Simulation summary

According to r²SCAN, Au3BiS4 in I-42m has a density of 7.921 g/cm³, a mean distance to the nearest neighbour of 2.484 Å, a lattice constant a of 5.822 Å and a mean distance from the Au site to its 4 nearest neighbours of 2.458 Å. According to r²SCAN, Co₄RuAl in C2/m has a density of 8.86 g/cm³ and a cohesive energy of 4.70 eV/atom. According to r²SCAN+rVV10, SrNiBi₂ in C2/m has a density of 8.62 g/cm³. According to r²SCAN, Co₇Pt in P6̄m2 has a density of 11.11 g/cm³, a cohesive energy of 4.83 eV/atom and a states at Fermi level of 0.76 per eV per atom. At the r²SCAN+rVV10 level, Mn5Si3-type Zr₅Si₃ in P6₃/mcm shows a density of 5.85 g/cm³, an energy above competing phases of 24 meV/atom, a cohesive energy of 6.41 eV/atom and a states at Fermi level of 0.36 per eV per atom. In the lab, it shows a density of 5.9 g/cm³. At the r²SCAN+rVV10 level, Mg5Se3 in P-3m1 shows a density of 3.06 g/cm³, an energy above competing phases of 217 meV/atom and a cohesive energy of 3.04 eV/atom. According to PBEsol, Zn₂SeTe in R3m has a density of 5.569 g/cm³, a mean distance to the nearest neighbour of 2.503 Å, a lattice constant a of 4.146 Å, a lattice constant c of 40.54 Å and a mean distance from the Zn site to its 4 nearest neighbours of 2.539 Å. At the LDA level, Ti₂RuCu₂ in I4/mmm shows a density of 8.29 g/cm³, an energy above competing phases of 13 meV/atom and a states at Fermi level of 0.59 per eV per atom. At the r²SCAN level, YGa3Ge in I4/mmm shows a density of 6.28 g/cm³, an energy above competing phases of 118 meV/atom, a cohesive energy of 3.66 eV/atom and a states at Fermi level of 0.34 per eV per atom. At the r²SCAN level, a random alloy of Gd1.25Y0.75WO6 in P212121 shows a density of 7.54 g/cm³ and a volume above Vegard's law of 0.0 %. At the r²SCAN+rVV10 level, amorphous Se-Si (6 at.% Si, balance Se) (remark: a learned potential made the glass) shows a density of 4.059 g/cm³, a Young's modulus of 12.248 GPa, a mean coordination of 2.113, a mean bond length of 2.343 Å and a formation energy of 0.006 eV/atom. At the PBEsol level, Mn₃CoNi₂ in Pmmm (remark: not the ground state) shows a density of 9.097 g/cm³, a mean distance to the nearest neighbour of 2.403 Å, a lattice constant a of 2.429 Å, a lattice constant b of 3.515 Å, a lattice constant c of 7.294 Å and a mean distance from the Mn site to its 12 nearest neighbours of 2.449 Å. According to r²SCAN+D3(BJ), As₂S₂Se in R3̄m has a density of 4.605 g/cm³, a mean distance to the nearest neighbour of 2.550 Å, a lattice constant a of 3.657 Å, a lattice constant c of 27.36 Å and a mean distance from the As site to its 3 nearest neighbours of 2.495 Å. According to optB86b-vdW, TiCl₂ in P3̄m1 has a density of 3.43 g/cm³, an energy above competing phases of 110 meV/atom and a states at Fermi level of 0.76 per eV per atom. Experimentally, it has a density of 3.13 g/cm³ (C6). At the r²SCAN+rVV10 level, K₂LiGaAs₂ in Cmce shows a density of 3.48 g/cm³, an energy above competing phases of -78 meV/atom and a cohesive energy of 2.83 eV/atom. According to r²SCAN+rVV10, Cs₂PbGe in C2 has a density of 5.15 g/cm³, an energy above competing phases of 22 meV/atom and a cohesive energy of 2.53 eV/atom. According to r²SCAN, Mn₃ReAl₂ in Amm2 has a density of 9.255 g/cm³, a mean distance to the nearest neighbour of 2.447 Å, a lattice constant a of 4.007 Å, a lattice constant b of 4.007 Å, a lattice constant c of 9.051 Å and a mean distance from Mn to its 8 nearest neighbours of 2.481 Å. According to r²SCAN, FeCo₆ in R3̄ has a density of 8.89 g/cm³, a cohesive energy of 4.70 eV/atom and a states at Fermi level of 0.73 per eV per atom. At the r²SCAN level, Cd₄SSe₂Te in Amm2 shows a density of 5.406 g/cm³, a mean distance to the nearest neighbour of 2.625 Å, a lattice constant a of 4.367 Å, a lattice constant b of 8.743 Å, a lattice constant c of 12.35 Å and a mean distance from the Cd site to its 4 nearest neighbours of 2.678 Å. According to r²SCAN, fluorite-type BaBr2 in Fm-3m has a density of 4.28 g/cm³, an energy above competing phases of -830 meV/atom and a cohesive energy of 4.11 eV/atom. In experiments on BaBr2 (Pnma), the density is 4781 kg/m³, or 4.781 g/cm³ (297 K) and the cohesive energy is 275.8 kcal/mol. At the r²SCAN+rVV10 level, amorphous Sb-Se-In (32 at.% Se and 13 at.% In, balance Sb) (remark: a learned potential made the glass) shows a density of 5.87 g/cm³. According to r²SCAN+rVV10, amorphous As-Se-Ge (31 at.% Se and 23 at.% Ge, balance As) (remark: a learned potential made the glass) has a density of 4.651 g/cm³, a Young's modulus of 27.4 GPa, a mean coordination of 2.92, a mean bond length of 2.453 Å and a formation energy of -0.0169 eV/atom. At the r²SCAN level, SrNiO₂ in Pnma shows a density of 5.02 g/cm³, an energy above competing phases of 7 meV/atom and a cohesive energy of 5.12 eV/atom. According to vdW-DF-cx, CaInSb in P4/nmm has a density of 5.08 g/cm³, an energy above competing phases of 119 meV/atom and a states at Fermi level of 0.45 per eV per atom.